Calculated properties

We ran PBEsol on TaW in Cmm2 and found that its mean density of states in a window of roughly ±0.2 eV centred on E_F is 0.724 states/eV per atom, its direction-averaged ω_p is 7.085 eV and its direction-averaged ρλ is 7.285 10⁻¹⁶ Ω m². We ran HISS+SOC on MgPd2Zn in Cmmm and found that its mean density of states in a window of roughly ±0.2 eV centred on E_F is 0.212 states/eV per atom and its Fermi-surface average of v_F is 10.64 10⁵ m/s. When CoNi2 in C2/m ([010] axis strained by -3%, remaining dimensions unchanged) is calculated with r²SCAN, the mean density of states in a window of roughly ±0.2 eV centred on E_F is 0.824 states/eV per atom, the spin polarization near the Fermi level is -68.47 % and the max. atomic spin moment m_s is 1.874 μ_B. We ran rev-vdW-DF2 on BaAsF in Cmcm (-2% biaxial strain in the (001) plane) (remark: doubtful) and found that its mean density of states in a window of roughly ±0.2 eV centred on E_F is 0.168 states/eV per atom. When AlBAsSb in Pmm2 ([001] axis strained by +4.5%, remaining dimensions unchanged) is calculated with r²SCAN, the mean density of states in a window of roughly ±0.2 eV centred on E_F is 0.060 states/eV per atom, the elastic strain energy is 20.34 meV/atom and the uniaxial stress σ (positive in tension) is 6.790 GPa. When Ca2Au2Cu3 in C2/m (uniaxial [001] strain of +2.4%) is calculated with BEEF-vdW, the mean density of states in a window of roughly ±0.2 eV centred on E_F is 0.316 states/eV per atom. We ran HSE06 on HfCu2 in P6/mmm and found that its mean density of states in a window of roughly ±0.2 eV centred on E_F is 0.356 states/eV per atom and its Fermi-surface average of v_F is 5.670 10⁵ m/s. When WMn2Ge in P4/mmm (+0.75% biaxial strain parallel to (001)) is calculated with SCAN, the mean density of states in a window of roughly ±0.2 eV centred on E_F is 0.278 states/eV per atom, the Fermi-surface average of v_F is 4.417 10⁵ m/s, the elastic strain energy is 2.142 meV/atom and the direction-averaged in-plane stress σ_ip (positive for tension) is 3.778 GPa. When Hf2AlSi2 in Immm (+1.6% biaxial strain parallel to (010)) is calculated with PBEsol, the mean density of states in a window of roughly ±0.2 eV centred on E_F is 0.416 states/eV per atom, the elastic strain energy is 6.664 meV/atom and the direction-averaged in-plane stress σ_ip (positive for tension) is 3.908 GPa. When Nb3Pd in Pm-3n is calculated with LDA, the mean density of states in a window of roughly ±0.2 eV centred on E_F is 1.163 states/eV per atom, the polycrystalline shear modulus in the Voigt-Reuss-Hill approximation is 75.98 GPa, the Hill-averaged Young's modulus is 204.0 GPa, the elastic tensor component C11 is 389.6 GPa, the elastic tensor component C12 is 129.3 GPa and the elastic tensor component C44 is 52.15 GPa. We ran r²SCAN on ScHf2VC4 in P2/m (-4.5% biaxial strain parallel to (010)) and found that its mean density of states in a window of roughly ±0.2 eV centred on E_F is 0.174 states/eV per atom, its elastic strain energy is 86.45 meV/atom and its direction-averaged in-plane stress σ_ip (positive for tension) is -28.37 GPa. When a (100) slab of CoNiSi2 in P2_1 (13.2 Å thick layer) is calculated with PBEsol, the mean density of states in a window of roughly ±0.2 eV centred on E_F is 0.341 states/eV per atom. When CsFe2P2 in I4/mmm is calculated with PBEsol, the mean density of states in a window of roughly ±0.2 eV centred on E_F is 0.761 states/eV per atom, the polycrystalline shear modulus in the Voigt-Reuss-Hill approximation is 38.12 GPa, the Hill-averaged Young's modulus is 94.00 GPa, the elastic tensor component C11 is 132.7 GPa, the elastic tensor component C12 is 50.53 GPa and the elastic tensor component C13 is 29.93 GPa. We ran rVV10 on Hf2Se3Te in P3m1 (uniaxial [1-100] strain of -0.75%) and found that its mean density of states in a window of roughly ±0.2 eV centred on E_F is 0.205 states/eV per atom, its elastic strain energy is 0.483 meV/atom and its uniaxial stress σ (positive in tension) is -0.649 GPa. We ran HSE12s on PtPd2 in P-3m1 (+1% biaxial strain parallel to (0001)) and found that its mean density of states in a window of roughly ±0.2 eV centred on E_F is 1.217 states/eV per atom, its Fermi-surface average of v_F is 3.940 10⁵ m/s, its elastic strain energy is 1.776 meV/atom and its direction-averaged in-plane stress σ_ip (positive for tension) is 2.375 GPa. When a (110) slab of IrRhZnGa in F-43m (8.5 Å thick layer) is calculated with PBEsol (remark: doubtful), the mean density of states in a window of roughly ±0.2 eV centred on E_F is 0.556 states/eV per atom.